First-principles data

C4H20MnN4O18V6 (P-1), (001) surface, ending in O (out of V2OH) over V, half a plane of O, O, OH, OH2, CH, V2H (out of V2OH) and CNH, from the bulk band edges by r²SCAN+U+rVV10 -> valence band maximum below the vacuum level 7.88 eV
ordered W₀.₅Mo₀.₅O₃ (Amm2, No. 38), (100) facet, terminated by a half-occupied layer of O, with MoO₂ beneath, from the bulk band edges by r²SCAN -> valence band maximum below the vacuum level 7.77 eV
Hf2(CN2)N2 (P-3m1), (01-11) surface by r²SCAN+rVV10 -> valence band maximum below the vacuum level 5.76 eV
C4H6DyFO6 (C2/m), (001) surface, ending in 2 H over O and 2 O, from the bulk band edges by HSE06 (remark: 4f levels left out) -> valence band maximum below the vacuum level 7.81 eV
ordered Sb₂Se₂.₂₅S₀.₇₅ (P1̄, No. 2), (001) facet, terminated by 2 Se, with 2 Sb and 2 Se beneath, from the bulk band edges by HSE06 -> valence band maximum below the vacuum level 5.53 eV
Y2AgCuO4 (P-6m2), (10-11) surface, ending in half a plane of Y over O, from the bulk band edges by HSE06 -> valence band maximum below the vacuum level 3.79 eV
CsBC3BrF9 (P213), (210) surface, ending in F (out of CsBF2) over F (out of CF4), CF (out of C2F), F (out of 4 F), F, C, F (out of BF), B (out of BF), CsBr2F2, F, CF, 3 F (out of 4 F), C (out of C2F), CF3 (out of CF4), CsBF2, C2F2, CsBF (out of CsBF2) and CF4, from the bulk band edges by HSE06 -> valence band maximum below the vacuum level 8.64 eV
Sc2InN3 (P4/nmm), (001) surface, 13.6 Å film by r²SCAN -> valence band maximum below the vacuum level 4.22 eV
pyrite-type MgTe₂ (Pa3̄, No. 205), (210) facet, terminated by a half-occupied layer of Mg, with Te beneath, from the bulk band edges by r²SCAN+rVV10 -> valence band maximum below the vacuum level 5.44 eV
AlF₅Tl₂ (Cmcm, No. 63), (010) facet, terminated by a half-occupied layer of Tl, with F beneath, from the bulk band edges by r²SCAN -> valence band maximum below the vacuum level 6.46 eV
F₄LaRb (Pnma, No. 62), (101) facet, Rb-terminated, with F and F beneath, from the bulk band edges by r²SCAN -> valence band maximum below the vacuum level 7.36 eV
Li₅NbO₅ (C2/m, No. 12), (110) facet, terminated by a half-occupied layer of O, with 2 Li beneath, from the bulk band edges by r²SCAN -> valence band maximum below the vacuum level 5.87 eV
CrCuMnO₄ (Imma, No. 74), (110) facet, Cu-terminated, with 2 O beneath, from the bulk band edges by HSE06 -> valence band maximum below the vacuum level 4.56 eV
kesterite Cu₂MgSe₄Sn, (001) facet, terminated by Sn (out of CuSn), with 2 Se beneath, from the bulk band edges by HSE06 -> valence band maximum below the vacuum level 5.47 eV
F₆In₂Ti (C2/m, No. 12), (010) facet, 11.3 Å thick film by r²SCAN -> valence band maximum below the vacuum level 6.32 eV
CaZn2As2 (P-3m1), (10-11) surface, ending in Zn over As, from the bulk band edges by HSE06 -> valence band maximum below the vacuum level 4.07 eV
Hg5Te4S (P3m1), (11-20) surface by r²SCAN+rVV10 -> valence band maximum below the vacuum level 5.22 eV
Ag₂CdSe₂SiTe₂ (C2, No. 5), (001) facet, terminated by a half-occupied layer of Cd, with Te beneath, from the bulk band edges by HSE06 -> valence band maximum below the vacuum level 5.69 eV
Gd₂O₃ (Ia3̄, No. 206), (110) facet, Gd₄O₆-terminated, with GdO₂ beneath, from the bulk band edges by HSE06 -> valence band maximum below the vacuum level 5.53 eV
C₂MnO₆Sr (R3̄, No. 148), (101̄4) facet, O-terminated, with O and SrMnC₂O₂ beneath, from the bulk band edges by HSE06 -> valence band maximum below the vacuum level 6.19 eV
BiCaCuSe₃ (P2₁/m, No. 11), (001) facet, Se-terminated, with BiSe beneath, from the bulk band edges by r²SCAN+rVV10 -> valence band maximum below the vacuum level 4.91 eV
Sb₃Se₆Y (Pmn2₁, No. 31), (010) facet by r²SCAN -> valence band maximum below the vacuum level 5.43 eV
ordered GaP₀.₅Sb₀.₅ (Cm, No. 8), (010) facet, 4.1 Å thick film by PBEsol -> valence band maximum below the vacuum level 5.13 eV
Zn2Sn2GeO8 (C2/m), (100) surface, 10.4 Å film by HSE06@PBE -> valence band maximum below the vacuum level 8.61 eV